Calculations on the sodium neodymium oxide NaNdO2 (I41/amd) with DFT-r2SCAN (remark: not the ground state) yield a unit-cell volume of 241.2 Å³, a number of atoms in the cell of 16 and a volume per atom of 15.08 Å³.
Calculations on ZnPS3 (C2/m) with HSE06+D3(BJ) yield a volume of the unit cell (20 atoms) of 378.8 Å³ and a volume per atom of 18.94 Å³.
Calculations on A15 SnNb3 with DFT-r2SCAN yield a cell volume (8 atoms) of 149.2 Å³.
Calculations on the sodium nickel selenide NaNi2Se4 (C2/m) with r2SCAN+rVV10 yield a unit-cell volume (Z = 2) of 294.1 Å³.
With DFT-HSE06, we obtain for NbZr2TiN4 (Pmm2) a volume of the unit cell of 86.83 Å³ and a number of atoms in the cell of 8.
Calculations on Tl4AsBi3 (P-43m) with HISS yield a volume of the unit cell of 296.5 Å³ and a number of formula units Z of 1.
With r2SCAN+D4, we obtain for alpha-SeO2 a unit-cell volume of 351.7 Å³ and a number of formula units Z of 8.
Calculations on the vanadium tin sulfide VSnS4 (C2/m) with PBE+D3(BJ) yield a unit cell volume (12 atoms) of 234.1 Å³.
Calculations on intermetallic Li2MgAl (F-43m) with DFT-HSE06 yield a cell volume V of 291.0 Å³, a number of formula units Z of 4 and a volume per atom of 18.19 Å³.
Calculations on intermetallic Mg3In11 (Immm) with DFT-r2SCAN yield a cell volume V (28 atoms) of 723.2 Å³.
Calculations on intermetallic MnPt2Co (I4/mmm) with DFT-PBEsol (remark: not the ground state) yield a unit cell volume (Z = 2) of 106.6 Å³.
Calculations on CoSi2 (I4/mcm) with DFT (LDA) yield a unit cell volume (12 atoms) of 139.9 Å³.
With BEEF-vdW, we obtain for B2 YIr (Pm-3m) a unit cell volume of 40.84 Å³ and a number of atoms in the cell of 2.
With rigid-ion Morse (force field), we obtain for Cr2CoO4 spinel a cell volume V of 589.6 Å³ and a number of formula units Z of 8.
Calculations on NaMg2PCl2 (P-3m1) with r2SCAN+rVV10 yield a cell volume of 138.6 Å³ and a number of atoms in the cell of 6.
With DFT-r2SCAN, we obtain for the titanium iridium carbide Ti3Ir2C2 (R-3m) a unit cell volume (hexagonal axes) of 257.2 Å³, a number of atoms in the cell of 21 and a volume per atom of 12.25 Å³.
With B3LYP, we obtain for rock-salt RbI (Fm-3m) a unit cell volume of 434.6 Å³, a number of atoms in the cell of 8 and a volume per atom of 54.32 Å³.
With DFT-PBE, we obtain for intermetallic Ti3Co5Ga3 (P3m1) a cell volume (11 atoms) of 144.0 Å³ and a volume per atom of 13.09 Å³.
Calculations on Hg3MgS3Te (P3m1) with DFT-PBEsol yield a volume of the unit cell of 430.1 Å³ and a number of formula units Z of 2.
With DFT-HSE06, we obtain for AlIn2PSb2 (P1) a unit cell volume of 177.8 Å³ and a number of formula units Z of 1.
With DFT-r2SCAN, we obtain for D022 Pt3V (I4/mmm) a cell volume of 117.9 Å³ and a number of formula units Z of 2.
Calculations on TlLaGeCl6 (P3) with r2SCAN+rVV10 yield a cell volume V of 230.5 Å³, a number of formula units Z of 1 and a volume per atom of 25.61 Å³.
With r2SCAN+rVV10, we obtain for CdBiO2Br (Cmcm) a unit cell volume of 378.0 Å³, a number of atoms in the cell of 20 and a volume per atom of 18.90 Å³.
Calculations on intermetallic YAgAu2 (Fm-3m) with DFT-r2SCAN yield a unit cell volume (Z = 4) of 323.4 Å³ and a volume per atom of 20.21 Å³.
Calculations on ScAl5WO12 (P1) with DFT-PBE yield a unit cell volume (19 atoms) of 185.7 Å³.
With r2SCAN+rVV10, we obtain for CrMnAsF (P2/m) a volume of the conventional unit cell of 933.8 Å³ and a number of formula units Z of 16.
With PET-OMat-S (machine-learned potential), we obtain for SnCs2Br2I4 (Imm2) a conventional cell volume of 834.3 Å³ and a number of atoms in the cell of 18.
Calculations on intermetallic Na2Hg3PbBi4 (P4/mmm) with DFT-r2SCAN yield a conventional cell volume (10 atoms) of 288.4 Å³.
With MACE-MPA-0 (machine-learned potential), we obtain for MgGeAs2 (I-42d) a cell volume (Z = 4) of 410.2 Å³.
Calculations on CaCoSO (Cmcm) with DFT-PBE yield a unit cell volume of 248.1 Å³ and a number of formula units Z of 4.
With DFT-r2SCAN, we obtain for InAlSn (P3) a conventional cell volume (72 atoms) of 1924 Å³.
With r2SCAN+U, we obtain for the chromium fluoride Cr2F5 (Imma) a volume of the unit cell of 434.3 Å³, a number of atoms in the cell of 28 and a volume per atom of 15.51 Å³.